DFT results

Pb3Si2Sn3 (P3m1, #156)
functional: SevenNet-l3i5 (machine-learned potential)
volume of the conventional unit cell (8 atoms): 281.1 Å³
volume per atom: 35.13 Å³

Y2TiRh2 (C2/c)
functional: r2SCAN meta-GGA
volume of the conventional unit cell: 418.6 Å³
number of atoms in the cell: 20

As4Hf2Pd (P-4m2, #115)
functional: PET-MAD-S 1.6 (machine-learned potential)
volume of the conventional unit cell (Z = 1): 130.9 Å³

Ni15Si4Zn (P4/mmm, #123)
functional: r2SCAN meta-GGA
volume of the conventional unit cell: 210.6 Å³
number of atoms in the cell: 20
volume per atom: 10.53 Å³

IrOSr6 (P-31m, #162)
functional: r2SCAN meta-GGA
volume of the conventional unit cell (Z = 1): 322.1 Å³

BaPd (P63/mmc, #194)
functional: HSE06 hybrid DFT
volume of the conventional unit cell: 126.3 Å³
number of formula units Z: 2

24R-CSi
functional: GFN1-xTB (tight binding)
volume of the conventional unit cell (hexagonal axes): 541.6 Å³
number of formula units Z: 24
volume per atom: 11.28 Å³

Br4CuGa (C2, #5)
functional: HSE06 hybrid DFT
volume of the conventional unit cell (12 atoms): 390.6 Å³
volume per atom: 32.55 Å³